DFT results

When the point defect Cl<sub>i</sub> in HgSn<sub>3</sub>SbP in #11 is calculated with r2SCAN+rVV10 (remark: with one Hg atom pushed out of its site, with the framework broken), the binding energy of an extra chlorine atom to the host lattice is 1.12 eV.